Computed values

When Rb2NaAlF6 (P-3m1, #164) is calculated with SevenNet-l3i5 (machine-learned potential), the frequency of the lowest Γ-point optical mode (negative values denote imaginary frequencies) is 49.60 1/cm.
We ran r2SCAN on Li2BaCaP2 (P-3m1, #164) and found that its average self-force constant of Li is 50 N/m, its average self-force constant of Ba is 62 N/m, its average self-force constant of Ca is 79 N/m and its average self-force constant of P is 80 N/m.
We ran r2SCAN+rVV10 on Na3N (Pm-3m) and found that its shear modulus μ is 12.8 GPa, its modulus of elasticity is 32.6 GPa, its Poisson's ratio ν is 0.27, its ρ is 1.33 g/cm3, its bulk modulus (K) is 24.0 GPa and its universal elastic anisotropy (AU) is 2.7.
We ran r2SCAN on YbSb2S4(001) surface (Pnma, #62) (Sb-terminated, with S and S beneath) and found that its scalar surface stress ½ Tr f (positive if tensile) is 0.4 N/m.
We ran r2SCAN with spin–orbit coupling on ZrP2 (Pnma, #62) (remark: The undoped crystal's own electrons and holes change the coefficient by 10 μV/K or more up to 10²¹ per cm³ at 300 K, up to 10²¹ at 600 K and up to 10²¹ at 900 K, and the second set's often at heavier doping and lower temperature too. Those values, of which some even have their sign reversed, hang on the overlap, and on giving electrons and holes the same relaxation time. r2SCAN can close a real gap. HSE06 gives these bands no gap) and found that its a-axis electrical conductivity per relaxation time σ/τ of the undoped material at 300 K is 140 ×10¹⁸ per Ω m s, its a-axis electrical conductivity per relaxation time σ/τ of the undoped material at 600 K is 130 ×10¹⁸ per Ω m s, its a-axis electrical conductivity per relaxation time σ/τ of the undoped material at 900 K is 130 ×10¹⁸ per Ω m s, its relaxation-time-normalized electrical conductivity of the undoped crystal parallel to the b axis at 300 K is 120 ×10¹⁸ per Ω m s, its relaxation-time-normalized electrical conductivity of the undoped crystal parallel to the b axis at 600 K is 120 ×10¹⁸ per Ω m s and its relaxation-time-normalized electrical conductivity of the undoped crystal parallel to the b axis at 900 K is 130 ×10¹⁸ per Ω m s.
When Rh8Cu(110) surface (I4/mmm, #139) (t_film = 16.9 Å) is calculated with r2SCAN, the average DOS within approximately ±0.2 eV of the Fermi level is 1.645 states/eV per atom.
We ran r2SCAN+rVV10 on Bi2OS2 (P4/nmm, #129) and found that its αV/3 at 300 K is 15.0 ppm/°C, its mean αL (300–1000 K) is 15.6 ppm/°C, its fully quasi-harmonic thermal expansion coefficient at 300 K is 17.0 ppm/°C, its mean Gruneisen coefficient γ(300 K) is 1.70, its thermal pressure slope αV·KT at 300 K is 3.0 MPa/K and its relative volume increase due to zero-point motion is 0.51 % of volume.
When Gd3NbO7(110) surface (C2221, #20) (O-terminated, with 2 O beneath, from the bulk band edges) is calculated with HSE06, the surface electron affinity is 2.6 eV.